According to r²SCAN, monoclinic Hf3 P5 Ti1 (Cm, monoclinic) has a cell volume of 339.7 Å³, a number of formula units Z of 2 and a volume per atom of 18.87 Å³. At the r²SCAN level, Mg2Pd4AlSb (P4/mmm) shows a unit cell volume (Z = 1) of 127.8 Å³. At the r²SCAN level, triclinic Au3 Ge1 Sb1 (P-1, triclinic) (remark: doubtful) shows a cell volume (10 atoms) of 216.4 Å³. According to rev-vdW-DF2, TeAsI (P21/m) has a cell volume of 195.8 Å³, a number of atoms in the cell of 6 and a volume per atom of 32.64 Å³. At the LDA level, triclinic Al2 Cu2 S2 Se1 Te1 (P1, triclinic) shows a unit cell volume of 165.1 Å³, a number of formula units Z of 1 and a volume per atom of 20.64 Å³. At the r2SCAN+rVV10 level, tetragonal Be1 F4 Hg1 (I4$_1$/amd, tetragonal) shows a conventional cell volume (Z = 4) of 297.1 Å³ and a volume per atom of 12.38 Å³. According to vdW-DF3-opt2, SbPO4 (P21/m) has a conventional cell volume (12 atoms) of 162.5 Å³ and a volume per atom of 13.54 Å³. At the r2SCAN+D3(BJ) level, Al2InGaSe2S2 (P1) shows a unit-cell volume (24 atoms) of 592.3 Å³. According to PBEsol, monoclinic In1 Sb1 Te2 (C2/m, monoclinic) has a conventional cell volume (16 atoms) of 580.0 Å³. According to r2SCAN+U, orthorhombic Ag3 F7 Ni2 (Immm, orthorhombic) has a conventional cell volume of 306.5 Å³ and a number of formula units Z of 2. According to r²SCAN, Hf2TiO6 (Pbcn) has a volume of the conventional unit cell (Z = 4) of 411.1 Å³. According to WC, tetragonal Au1 Pt1 (P4/mmm, tetragonal) has a unit cell volume of 32.49 Å³, a number of formula units Z of 1 and a volume per atom of 16.25 Å³.